First-principles data

In₃Pd₂ (P3̄m1) by N12 -> cell volume 99.36 Å³, number of formula units Z 1, volume per atom 19.87 Å³
fcc Ca (Fm3̄m) by PBEsol -> cell volume 162.3 Å³, number of atoms in the cell 4, volume per atom 40.56 Å³
CoPtNi3Al5 (I4mm) by MACE-MPA-0 (machine-learned potential) -> cell volume (40 atoms) 497.6 Å³
CrSiTe₄ (C2/m) by r2SCAN+rVV10 -> cell volume (Z = 2) 317.8 Å³
Na2PtIBr5 (P1) by PET-MAD-S 1.6+D3(BJ) (machine-learned potential) -> cell volume 255.3 Å³, number of formula units Z 1
CrZnAg₂F₇ (Imma) by PBE+U -> cell volume (44 atoms) 619.5 Å³
Fe₂Fr₃Cl₈ (C2/m) by r2SCAN+U+rVV10 -> cell volume 864.5 Å³, number of formula units Z 2, volume per atom 33.25 Å³
AlFe₃Lu₂ (P6₃/mmc) by r²SCAN -> cell volume (Z = 2) 196.8 Å³, volume per atom 16.40 Å³
CsBrCl₂ (P6₃/mmc) by PBEsol -> cell volume (Z = 2) 394.2 Å³, volume per atom 49.28 Å³
ZrHf₂O (Cc) by HSE06 -> cell volume (16 atoms) 279.2 Å³
Sn₂SiGeSe₈ (Imm2) by MACE-MPA-0 (machine-learned potential) -> cell volume 621.0 Å³, number of formula units Z 2
SnSi7 (P-43m) by GFN1-xTB (tight binding) -> cell volume 183.7 Å³, number of atoms in the cell 8